Simulation summary

According to DFT-r2SCAN, BaCr2S3 [Cmcm] has a d ln μ/d ln V of the magnetic moment μ of 0.68 and a modulus of hydrostatic compression of 34.8 GPa. At the DFT-r2SCAN level, CrRhPt [C2/m, no. 12] shows a d ln μ/d ln V of the magnetic moment μ of 1.60 and a modulus of hydrostatic compression of 220 GPa. According to DFT-r2SCAN, La2AgSi [Amm2] has a d ln μ/d ln V of the magnetic moment μ of -0.09 and a modulus of hydrostatic compression of 57.2 GPa. According to r²SCAN+rVV10, Ba₂MnGaTe₅ [Cmc2₁, no. 36] has a d ln μ/d ln V of the magnetic moment μ of 0.38 and a modulus of hydrostatic compression of 28.3 GPa. At the DFT-r2SCAN level, V₄Mn₃Ru [Pmmm, no. 47] shows a d ln μ/d ln V of the magnetic moment μ of 2.01 and a modulus of hydrostatic compression of 113 GPa. At the DFT-r2SCAN level, SrCrRuP₂ [I4̄m2, no. 119] shows a d ln μ/d ln V of the magnetic moment μ of 0.57 and a modulus of hydrostatic compression of 76.2 GPa. According to DFT-r2SCAN, CrCo₂Ni₆ [Fmmm, no. 69] has a d ln μ/d ln V of the magnetic moment μ of 1.27 and a modulus of hydrostatic compression of 198 GPa. According to DFT-r2SCAN, AgCu₄F₈ [C2/m, no. 12] has a d ln μ/d ln V of the magnetic moment μ of 0.02 and a modulus of hydrostatic compression of 19.8 GPa. According to DFT-r2SCAN, PtSc₆O₁₂ [R3̄, no. 148] has a d ln μ/d ln V of the magnetic moment μ of 0.10 and a modulus of hydrostatic compression of 172 GPa. At the DFT-r2SCAN level, Mn2FeGe5 [P-4n2] shows a d ln μ/d ln V of the magnetic moment μ of 2.28 and a modulus of hydrostatic compression of 82.9 GPa. According to DFT-r2SCAN, Mn₃P [Cmcm, no. 63] has a d ln μ/d ln V of the magnetic moment μ of 1.22 and a modulus of hydrostatic compression of 101 GPa. At the DFT-r2SCAN level, Co₅RhIr₄ [P1̄, no. 2] shows a d ln μ/d ln V of the magnetic moment μ of 1.18 and a modulus of hydrostatic compression of 249 GPa. At the DFT-r2SCAN level, V3Mn4Si [R-3m] shows a d ln μ/d ln V of the magnetic moment μ of 1.38 and a modulus of hydrostatic compression of 115 GPa. According to DFT-r2SCAN, V₄Ru₃Pt₂ [C2/m, no. 12] has a d ln μ/d ln V of the magnetic moment μ of 6.44 and a modulus of hydrostatic compression of 245 GPa. At the r²SCAN+rVV10 level, C₆H₈N₂NiO₄S [Cmcm, no. 63] shows a d ln μ/d ln V of the magnetic moment μ of -0.05 and a modulus of hydrostatic compression of 35.0 GPa. According to r²SCAN+U, CoRh₂IrO₈ [P2/m, no. 10] has a d ln μ/d ln V of the magnetic moment μ of 10.6 and a modulus of hydrostatic compression of 242 GPa. According to DFT-r2SCAN, Mg5MnPt6 [Immm] has a d ln μ/d ln V of the magnetic moment μ of 0.23 and a modulus of hydrostatic compression of 142 GPa. At the DFT-r2SCAN level, Hf₂TiIn [P4/mmm, no. 123] shows a d ln μ/d ln V of the magnetic moment μ of 4.73 and a modulus of hydrostatic compression of 97.5 GPa. According to DFT-r2SCAN, GdNi₂Sn₂ [P4/nmm, no. 129] has a d ln μ/d ln V of the magnetic moment μ of 0.04 and a modulus of hydrostatic compression of 108 GPa. At the DFT-r2SCAN level, Mn5FeCo6 [Cmmm] shows a d ln μ/d ln V of the magnetic moment μ of 0.27 and a modulus of hydrostatic compression of 207 GPa. According to r²SCAN+rVV10, Gd5Bi3 [P63/mcm] has a d ln μ/d ln V of the magnetic moment μ of 0.08 and a modulus of hydrostatic compression of 61.1 GPa. At the r²SCAN+rVV10 level, MnZrS₄ [P2/m, no. 10] shows a d ln μ/d ln V of the magnetic moment μ of 0.26 and a modulus of hydrostatic compression of 29.3 GPa. At the r²SCAN+rVV10 level, CuCrTe4 [P2/m] shows a d ln μ/d ln V of the magnetic moment μ of 0.47 and a modulus of hydrostatic compression of 35.8 GPa. At the DFT-r2SCAN level, Ba2MgAl [Cmcm] shows a d ln μ/d ln V of the magnetic moment μ of 1.73 and a modulus of hydrostatic compression of 22.2 GPa.